Computed values

| Formula | Space group | Method | Result |
|---|---|---|---|
| Ba2YV3O11 | #14 | r²SCAN | effective hole mass parallel to b 4.7 m0; effective mass of holes at 2° to the c-axis 8.8 m0; hole eff. mass (2° from bc-plane normal) 34 m0 |
| KNaSnF6 | #33 | r²SCAN | hole eff. mass (c direction) 34 m0 |
| RbMoBr3Cl3 | #8 | r²SCAN+U+rVV10 | effective hole mass parallel to b 3.3 m0; effective mass of holes at 16° to the a-axis 3.8 m0; effective hole mass along a direction tilted 16° from the normal to the a–b plane 14 m0 |
| Cs3Hg2Cl2F5 | #139 | r²SCAN+rVV10 | hole effective mass in the ab plane 1.8 m0 |
| RbCrSe2 | #160 | r²SCAN | hole effective mass in the ab plane 1.8 m0 |
| C9H13ClN2O5 | #2 | r²SCAN+rVV10 | effective mass of holes at 12° to the a-axis 18 m0; effective mass of holes at 14° to the c-axis 47 m0 |
| Zr6Nb2O17 | #5 | r²SCAN | effective hole mass parallel to b 2.1 m0; hole eff. mass (3° from bc-plane normal) 2.7 m0; effective mass of holes at 3° to the c-axis 13 m0 |
| Sr3Ga2S6 | #15 | r²SCAN | effective mass of holes at 8° to the c-axis 0.82 m0; effective hole mass parallel to b 2.1 m0; hole eff. mass (8° from bc-plane normal) 3.3 m0 |